Computed values

PBE+U run on Li3VP2O8 (space group C2/m) finished: cell volume = 280.6 Å³, number of formula units Z = 2
r²SCAN run on NaCaBN2 (space group Pnma) finished: volume of the unit cell = 290.0 Å³, number of atoms in the cell = 20